We ran r2SCAN+U on SrCa2CoF8 (space group #10) and found that its ⟨μ_spin(Co)⟩ including induced moments is 3 μB. When LaFe2GeSi (space group #107) is calculated with r2SCAN, the ⟨μ_spin(Fe)⟩ including induced moments is 2.61 μB.